Calculated properties

When Co_Lu in lutetium digermanate [P1̄, #2] (Wyckoff 2i, at 0.23 0.45 0.24 in direct coordinates) is calculated with r2SCAN with HSE06 band edges (remark: further charges may be stable), the zero-phonon line (ZPL) for electron capture at q = 0 is 3.07 eV, the lattice reorganization energy λ (e⁻ capture, initial q = 0) is 0.95 eV, the average phonon energy for electron capture in charge state 0 is 73 meV, the lower limit of the Huang-Rhys parameter for electron capture at q = 0 is 13.0, the classical NMP barrier (e⁻ capture, initial charge state 0) is 1.19 eV and the vertical emission energy for radiative electron capture by the 0 state is 2.12 eV. We ran r2SCAN on Au₃Zn₂Ga₂ [C2/m, #12] and found that its average Bader volume of Au is 21.8 Å³, its average Bader volume of Zn is 12.6 Å³ and its average Bader volume of Ga is 15.0 Å³. We ran r2SCAN on RbAm(CO₃)₂ [C2/c, #15] and found that its magnitude of the Am spin magnetic moment with spin-orbit coupling is 5.35 μ_B and its total spin mag. moment incl. SO coupling is 5.85 μB per formula unit. When rhombohedral InSe(0001) covered by cubic MgTe₂(110) is calculated with r2SCAN+rVV10 with HSE06 band edges, the valence-band offset (MgTe₂ minus InSe) is 0.336 eV and the conduction-band offset (MgTe₂ minus InSe) is 0.954 eV. We ran r2SCAN on BaGa₂Al₄ [Cmmm, #65] and found that its Ba 5d PDOS at E_F (states/eV/Ba atom) is 0.38, its Ga 4s PDOS at E_F (states/eV/Ga atom) is 0.047, its Ga 4p PDOS at E_F (states/eV/Ga atom) is 0.22 and its Al 3p PDOS at E_F (states/eV/Al atom) is 0.20. When Ba₂PbTeO₆ [C2/m, #12] is calculated with HSE06, the computed lowest direct bandgap is 4.09 eV, the computed band gap with SOC is 2.92 eV, the density ρ is 7.23 g/cm^3 and the energy above the lowest-energy combination of other phases is -8 meV per atom. When Sr₃Cu₂Fe₂O₅S₂ [I4/mmm, #139] is calculated with r2SCAN, the 1D u_rms(Sr) at 298 K is 0.091 Å, the 1D u_rms(Cu) at 298 K is 0.133 Å, the 1D u_rms(Fe) at 298 K is 0.070 Å, the 1D u_rms(O) at 298 K is 0.096 Å and the 1D u_rms(S) at 298 K is 0.089 Å. We ran r2SCAN+rVV10 on GaAl2Sb3 [Cc] (at 600 K) and found that its lattice thermal conductivity κ_L in the a direction is 17 W/(m K), its b-axis lattice thermal conductivity is 17 W/(m K) and its c-axis lattice thermal conductivity is 17 W/(m K).